Compound & Space group & Method & First phonon band gap edge ratio from r2SCAN (upper/lower, 1 when there is no gap) & Zero-point vibrational energy (ZPVE) from the r2SCAN meta-GGA [meV/atom] & Phonon entropy at 298 K calculated with r2SCAN [J/(mol K)] \\
\hline
BaPa2O6 & P63/mmc & r²SCAN, harmonic & 1.05 & 55.9 & 209.7 \\
monoclinic K$_2$NbO$_3$(OH) & Pc & r²SCAN, harmonic & 1.02 & 85.9 & 172.8 \\